r²SCAN+rVV10 and r²SCAN run on α-BiBr (C2/m) finished: electron Frohlich coupling = 0.991, electron polaron binding = 13 meV, electron polaron mass = 0.26 m_e, hole Frohlich coupling = 1.54, hole polaron binding = 21 meV, hole polaron mass = 0.69 m_e